DFT results

[DFT-r2SCAN] MgMoO4 [C2/c] (remark: without LO-TO splitting): top zone-centre optical mode = 887 cm-1
[r2SCAN+rVV10] C5H6N3Br [P-1]: modulus of rigidity = 4.3 GPa, Young's modulus = 11.4 GPa, Poisson's ratio σ = 0.32, ρ_calc = 1.94 g/cm^3, modulus of hydrostatic compression = 9.8 GPa, AU = 8.2
[MACE-MPA-0 (machine-learned potential)] Sr2Au3Ge [R-3m], +1.5% biaxial strain in the (0001) plane: total energy per atom referenced to zero strain = 2.036 meV/atom, average in-plane stress (tensile positive) = 0.929 GPa
[DFT-r2SCAN] Zr4MnPd3 [P4/mmm]: N(EF) = 0.82 per eV per atom